| Formula | Space group | System | Theory | Remark | Formation energy [eV] |
|---|---|---|---|---|---|
| Zr2PdNi3In2 | P-4m2 | point defect Va_Ni^{×} (site 3 of 3), 32-site supercell, all Δμ = 0 relative to the elemental phases | r²SCAN+rVV10 | - | 0.6 |
| CdPo | F-43m | neutral Cd interstitial, 32-atom cell, Cd-rich | MS1 | doubtful: it includes the strain energy of another functional's geometry | 1.3 |